Computed values

- O6Rh3Y (space group P212121), point defect Sr_{Y}: r2SCAN, against HSE06's band edges dopant acceptor ionization energy E_A − E_V 0.43 eV, min(E_T − E_V, E_C − E_T) for the deepest defect level 0.43 eV